Simulation summary

## monoclinic BaZn(BF₄)F₃ [No. 11]
r2SCAN+rVV10 results
calculated density: 4.58 g/cm3
energy relative to the most stable decomposition products: 39 meV atom⁻¹
E_coh per atom: 4.98 eV atom⁻¹

## orthorhombic ZnIn₂S₄ (zinc thioindate) [No. 36]
r2SCAN+rVV10 results
calculated density: 4.23 g/cm3
energy relative to the most stable decomposition products: 32 meV atom⁻¹
E_coh per atom: 3.56 eV atom⁻¹
experiment: ZnIn2S4 ((III)a layered polytype, R3m): density = 4.42 g/cm³

## orthorhombic K₂MnO₃ [No. 24]
r2SCAN+U results
calculated density: 3.37 g/cm3
experiment: K2MnO3 (phase not stated): density = 3.071 g/cm³ (298 K)

## CuFe3O6 [R32]
r2SCAN results
calculated density: 5.50 g/cm3
energy relative to the most stable decomposition products: 55 meV atom⁻¹
E_coh per atom: 4.86 eV atom⁻¹

## monoclinic Sn₂SiSe₄ [No. 7]
r2SCAN results
calculated density: 4.46 g/cm3
energy relative to the most stable decomposition products: 38 meV atom⁻¹
E_coh per atom: 3.49 eV atom⁻¹

## rhombohedral PbBiTe₃ [No. 160]
optB86b-vdW results
calculated density: 7.78 g/cm3
energy relative to the most stable decomposition products: 89 meV atom⁻¹
DOS(EF): 0.78 per eV per atom

## tetragonal Pu₅Ru₃ [No. 140]
PBE results
calculated density: 14.75 g/cm3
energy relative to the most stable decomposition products: 26 meV atom⁻¹
E_coh per atom: 4.73 eV atom⁻¹
DOS(EF): 3.20 per eV per atom
experiment: density = 14.8 g/cm³ (W5Si3 type)

## rhombohedral PbPdF₆ [No. 166]
r2SCAN+rVV10 results
calculated density: 6.77 g/cm3
E_coh per atom: 3.57 eV atom⁻¹

## AuTaBr8 [P-1]
r2SCAN+D4 results
calculated density: 5.22 g/cm3
energy relative to the most stable decomposition products: 16 meV atom⁻¹

## trigonal Zr₅B₄Cl [No. 164]
PBE results
calculated density: 5.69 g/cm3
energy relative to the most stable decomposition products: 19 meV atom⁻¹
E_coh per atom: 6.60 eV atom⁻¹
DOS(EF): 0.37 per eV per atom

## hexagonal LuAuSi [No. 187]
r2SCAN results
calculated density: 11.66 g/cm3
energy relative to the most stable decomposition products: -23 meV atom⁻¹
E_coh per atom: 4.96 eV atom⁻¹
DOS(EF): 0.14 per eV per atom

## orthorhombic AlAsO₄ (aluminum orthoarsenate) [No. 62]
r2SCAN results
calculated density: 4.34 g/cm3
energy relative to the most stable decomposition products: 27 meV atom⁻¹
E_coh per atom: 5.12 eV atom⁻¹
experiment: AlAsO4 (trigonal, P3121): density = 3.25 g/cm³ (298 K)

## trigonal ThSiI [No. 164]
r2SCAN+rVV10 results
calculated density: 7.26 g/cm3
energy relative to the most stable decomposition products: -59 meV atom⁻¹
E_coh per atom: 5.29 eV atom⁻¹
DOS(EF): 0.273 per eV per atom

## orthorhombic Rb₂NiO₃ [No. 63]
r2SCAN results
calculated density: 3.92 g/cm3
E_coh per atom: 3.65 eV atom⁻¹

## orthorhombic HgFeF₅ [No. 71]
r2SCAN+U results
calculated density: 5.50 g/cm3
energy relative to the most stable decomposition products: 36 meV atom⁻¹

## rhombohedral GaRhO₃ [No. 160]
r2SCAN results
calculated density: 7.02 g/cm3
energy relative to the most stable decomposition products: 2 meV atom⁻¹
E_coh per atom: 4.85 eV atom⁻¹